{"formula": "L11 CoPt", "xc": "PBEsol+DMFT", "maximum PM-phase persistent d-shell moment [μB]": 1.663, "maximum instantaneous local moment of a d shell [μB]": 1.908}
{"formula": "K2NiF4-type VSr2O4", "case": "+1% biaxial strain in the (001) plane", "xc": "PBEsol+DMFT", "maximum PM-phase persistent d-shell moment [μB]": 0.720, "maximum instantaneous local moment of a d shell [μB]": 1.576, "QP mass enhancement": 2.250}
{"formula": "ZnCoTi2", "sg": "P4/mmm, no. 123", "case": "(110)-oriented surface, 8.5 Å film", "xc": "PBEsol+DMFT", "maximum PM-phase persistent d-shell moment [μB]": 0.629, "maximum instantaneous local moment of a d shell [μB]": 1.725, "QP mass enhancement": 1.554}
{"formula": "AlTi4N2O", "sg": "Amm2, no. 38", "xc": "PBEsol+DMFT", "maximum PM-phase persistent d-shell moment [μB]": 0.158, "maximum instantaneous local moment of a d shell [μB]": 1.530, "QP mass enhancement": 1.217}
{"formula": "Au5Nb", "sg": "Cmmm, no. 65", "xc": "PBEsol+DMFT", "maximum PM-phase persistent d-shell moment [μB]": 0.637, "maximum instantaneous local moment of a d shell [μB]": 1.899, "QP mass enhancement": 1.341}
{"formula": "CoK2F2Br2", "sg": "C2/m, no. 12", "case": "Cl-for-Br substitution, 12.5% Cl", "xc": "PBEsol+DMFT", "maximum PM-phase persistent d-shell moment [μB]": 2.941, "maximum instantaneous local moment of a d shell [μB]": 2.956}
{"formula": "Ni2PdPt", "sg": "R3m, no. 160", "case": "(11-20)-oriented surface, 5.3 Å film", "xc": "PBEsol+DMFT", "maximum PM-phase persistent d-shell moment [μB]": 0.889, "maximum instantaneous local moment of a d shell [μB]": 1.059}
{"formula": "VAlNaO4", "sg": "I-4, no. 82", "xc": "PBEsol+DMFT", "maximum PM-phase persistent d-shell moment [μB]": 0.969, "maximum instantaneous local moment of a d shell [μB]": 1.534}
{"formula": "Ti3Te", "case": "(111) film, about 7 Å thick, with Sn for the outermost Ti", "xc": "PBEsol+DMFT", "maximum PM-phase persistent d-shell moment [μB]": 0.205, "maximum instantaneous local moment of a d shell [μB]": 1.657, "QP mass enhancement": 1.104}
{"formula": "Fe2CaSi2", "sg": "I4/mmm, no. 139", "case": "(101)-oriented surface, 7.2 Å film", "xc": "PBEsol+DMFT", "maximum PM-phase persistent d-shell moment [μB]": 1.471, "maximum instantaneous local moment of a d shell [μB]": 2.065}
{"formula": "VMo3S6Se2", "sg": "Pm, no. 6", "xc": "PBEsol+DMFT", "maximum PM-phase persistent d-shell moment [μB]": 0.274, "maximum instantaneous local moment of a d shell [μB]": 1.802}
{"formula": "Ti", "sg": "Fd-3m, no. 227", "xc": "PBEsol+DMFT", "maximum PM-phase persistent d-shell moment [μB]": 0.873, "maximum instantaneous local moment of a d shell [μB]": 1.808, "QP mass enhancement": 1.550}
{"formula": "V2Al5Fe", "sg": "Cmmm", "case": "at 10 GPa", "xc": "PBEsol+DMFT", "maximum PM-phase persistent d-shell moment [μB]": 1.869, "maximum instantaneous local moment of a d shell [μB]": 2.323}
{"formula": "MnHgO3", "sg": "R-3, no. 148", "case": "neutral Hg antisite on the Mn site, 40-atom cell", "xc": "PBEsol+DMFT", "maximum PM-phase persistent d-shell moment [μB]": 2.910, "maximum instantaneous local moment of a d shell [μB]": 3.122}
{"formula": "Co4AgNb", "sg": "F-43m, no. 216", "xc": "PBEsol+DMFT", "maximum PM-phase persistent d-shell moment [μB]": 0.443, "maximum instantaneous local moment of a d shell [μB]": 1.758, "QP mass enhancement": 1.743}
{"formula": "CoTa4Ti5", "sg": "P4/mmm, no. 123", "xc": "PBEsol+DMFT", "maximum PM-phase persistent d-shell moment [μB]": 0.257, "maximum instantaneous local moment of a d shell [μB]": 1.635, "QP mass enhancement": 1.160}
{"formula": "Pd5Mn3", "sg": "P2/m, no. 10", "xc": "PBEsol+DMFT", "maximum PM-phase persistent d-shell moment [μB]": 3.980, "maximum instantaneous local moment of a d shell [μB]": 4.069}
{"formula": "CoMn4Nb5", "sg": "P4/mmm, no. 123", "xc": "PBEsol+DMFT", "maximum PM-phase persistent d-shell moment [μB]": 0.825, "maximum instantaneous local moment of a d shell [μB]": 1.830, "QP mass enhancement": 1.902}
{"formula": "Fe6IrSi", "sg": "R-3m", "case": "on the lattice of Fe6IrGa", "xc": "PBEsol+DMFT", "maximum PM-phase persistent d-shell moment [μB]": 2.290, "maximum instantaneous local moment of a d shell [μB]": 2.609}
{"formula": "RuHf2", "sg": "P4/mmm, no. 123", "xc": "PBEsol+DMFT", "maximum PM-phase persistent d-shell moment [μB]": 0.063, "maximum instantaneous local moment of a d shell [μB]": 1.460, "QP mass enhancement": 1.024}
{"formula": "IrMn3Ag2", "sg": "Pm", "case": "-3% biaxial strain in the (001) plane, other dimensions held", "xc": "PBEsol+DMFT", "maximum PM-phase persistent d-shell moment [μB]": 3.527, "maximum instantaneous local moment of a d shell [μB]": 3.687}
{"formula": "PdCo", "sg": "Pmma, no. 51", "case": "+1.5% biaxial strain in the (001) plane", "xc": "PBEsol+DMFT", "maximum PM-phase persistent d-shell moment [μB]": 1.720, "maximum instantaneous local moment of a d shell [μB]": 1.926}
{"formula": "In2AgMnSeS3", "sg": "Cm, no. 8", "xc": "PBEsol+DMFT", "maximum PM-phase persistent d-shell moment [μB]": 4.126, "maximum instantaneous local moment of a d shell [μB]": 4.193}
{"formula": "Fe11Si5", "sg": "Pm-3m", "xc": "PBEsol+DMFT", "maximum PM-phase persistent d-shell moment [μB]": 2.347, "maximum instantaneous local moment of a d shell [μB]": 2.609}